Simulation summary

Crystal, Space group, Case, Method, Remark, Formation energy in the +3 charge state with the Fermi level at the valence band maximum [eV], Formation energy in the +2 charge state with the Fermi level at the valence band maximum [eV], Formation energy in the +1 charge state with the Fermi level at the valence band maximum [eV], Formation energy in the 0 charge state with the Fermi level at the valence band maximum [eV], Formation energy in the -1 charge state with the Fermi level at the valence band maximum [eV], Formation energy in the -2 charge state with the Fermi level at the valence band maximum [eV]
As4 Cd1 Ga4 Se1, #160, "As vacancy (VAs), Wyckoff site 3a, (x, y, z) = (0, 0, 0.05), atomic chemical potentials minimizing the defect formation energy", r²SCAN with HSE06 band edges, further charges may be stable, 1.36, 1.74, 1.49, 2.08, 2.83, 4.19